First-principles data

## NiRu4P3 in P63mc
r²SCAN results
ε″ (interband, 0.5 eV): 68
ε″ (interband, 0.75 eV): 35
ε″ (interband, 1 eV): 29
ε″ (interband, 1.25 eV): 24
ε″ (interband, 1.5 eV): 20
ε″ (interband, 2 eV): 17

## C4H7NO4 (aminosuccinic acid) in P2_1, #4
r2SCAN+rVV10 results
C phonon band center: 924 1/cm
H phonon band center: 1726 1/cm
O phonon band center: 487 1/cm
N phonon band center: 736 1/cm